Simulation summary

AgCo2NbNi2 (space group Imm2, No. 44)
functional: PBEsol+DMFT
Sommerfeld parameter γ: 31.320 mJ/(mol K²)

In4IrRh2, (10-11)-oriented film, slab thickness of about 8 Å, surface indexed in the ordered cell
functional: PBEsol+DMFT
Sommerfeld parameter γ: 10.017 mJ/(mol K²)

Co2CuHf4Rh (space group P4/mmm, No. 123)
functional: PBEsol+DMFT
Sommerfeld parameter γ: 26.824 mJ/(mol K²)

AlPdRhZn (space group P4mm, No. 99), (110) facet, 4.3 Å thin film
functional: PBEsol+DMFT
Sommerfeld parameter γ: 3.008 mJ/(mol K²)

MgRh2Zn3 (space group P2_1/m, No. 11), (010) facet, 4.0 Å thin film
functional: PBEsol+DMFT
Sommerfeld parameter γ: 6.858 mJ/(mol K²)

GaNiPtSc (space group P-6m2, No. 187)
functional: PBEsol+DMFT
Sommerfeld parameter γ: 7.232 mJ/(mol K²)

C4Ta2TiW (space group Cmmm, No. 65)
functional: PBEsol+DMFT
Sommerfeld parameter γ: 6.096 mJ/(mol K²)

AsNbSi (space group P4/nmm, No. 129), -2% equibiaxial strain in (110)
functional: PBEsol+DMFT
Sommerfeld parameter γ: 1.317 mJ/(mol K²)

IrNbTaTi (space group F-43m, No. 216)
functional: PBEsol+DMFT
Sommerfeld parameter γ: 7.888 mJ/(mol K²)

Ba2MnO6Sr (space group Fm-3m, No. 225)
functional: PBEsol+DMFT
Sommerfeld parameter γ: 43.04 mJ/(mol K²)

AlCo2Cu2 (space group R-3m, No. 166), (10-11) facet, 8.8 Å thin film
functional: PBEsol+DMFT
Sommerfeld parameter γ: 34.830 mJ/(mol K²)

InRh2Zn (space group P4/mmm, No. 123)
functional: PBEsol+DMFT
Sommerfeld parameter γ: 3.504 mJ/(mol K²)

delta-Al3Ni2
functional: PBEsol+DMFT
Sommerfeld parameter γ: 3.510 mJ/(mol K²)

TiMn2Ga (space group P4/mmm)
functional: PBEsol+DMFT
Sommerfeld parameter γ: 66.92 mJ/(mol K²)

Ag2Co2Ir3 (space group Cm, No. 8), -1.6% equibiaxial strain in (001)
functional: PBEsol+DMFT
Sommerfeld parameter γ: 46.340 mJ/(mol K²)

Pd2RhSc (space group P4/mmm, No. 123)
functional: PBEsol+DMFT
Sommerfeld parameter γ: 12.272 mJ/(mol K²)

RuCrAs2 (space group Pmc21), on the lattice of RuCrP2
functional: PBEsol+DMFT
Sommerfeld parameter γ: 8.160 mJ/(mol K²)

CaCuO2 (space group P4/mmm, No. 123), (100) biaxial strain, ε∥ = +3%, ε⊥ = 0
functional: PBEsol+DMFT
Sommerfeld parameter γ: 4.356 mJ/(mol K²)

C2Cr3 (space group Cmcm, No. 63)
functional: PBEsol+DMFT
Sommerfeld parameter γ: 9.870 mJ/(mol K²)

Ni5Pd (space group R32)
functional: PBEsol+DMFT
Sommerfeld parameter γ: 180.60 mJ/(mol K²)

Ta3NbCo8Ga4 (space group Pm-3m)
functional: PBEsol+DMFT
Sommerfeld parameter γ: 90.86 mJ/(mol K²)

CuMgRuSn (space group F-43m, No. 216)
functional: PBEsol+DMFT
Sommerfeld parameter γ: 5.460 mJ/(mol K²)

LaY2Co2B2O3 (space group I4/mmm)
functional: PBEsol+DMFT
Sommerfeld parameter γ: 7.77 mJ/(mol K²)

Hf5Pd (space group P2/m, No. 10)
functional: PBEsol+DMFT
Sommerfeld parameter γ: 17.202 mJ/(mol K²)